DFT results

trigonal GaBN2 (#156) / MS2 / volume of the unit cell (Z = 1): 35.20 Å³ / volume per atom: 8.801 Å³
tetragonal TiTaC2 (#141) / r²SCAN / volume of the unit cell: 170.2 Å³ / number of atoms in the cell: 16
KMgBi (P4/nmm) / HSE06 / volume of the unit cell (Z = 2): 202.6 Å³
rhombohedral NaErO2 (#166) / r²SCAN / volume of the unit cell (hexagonal axes, Z = 3): 160.0 Å³
orthorhombic Nd3Ag4Si4 (#71) / r²SCAN / volume of the unit cell (Z = 2): 449.9 Å³
γ-LiBO2 / r2SCAN+rVV10 / volume of the unit cell (16 atoms): 113.3 Å³
hexagonal AuCuIn2O4 (#187) / PET-MAD-S 1.6 (machine-learned potential) / volume of the unit cell (8 atoms): 113.6 Å³
monoclinic SnGeSi2O8 (#5) / r²SCAN / volume of the unit cell: 362.3 Å³ / number of formula units Z: 2
rhombohedral SmOCl (#166) / SevenNet-l3i5 (machine-learned potential) / volume of the unit cell (hexagonal axes, Z = 6): 402.3 Å³
calcite-type InBO3 (R-3c) / PBEsol / volume of the unit cell (hexagonal axes, 30 atoms): 314.7 Å³
RuSi (Fm-3m) / PET-OMat-S (machine-learned potential) / volume of the unit cell: 116.8 Å³ / number of formula units Z: 4
cubic LiMgPdSn (#216) / PET-MAD-S 1.6 (machine-learned potential) / volume of the unit cell: 269.2 Å³ / number of atoms in the cell: 16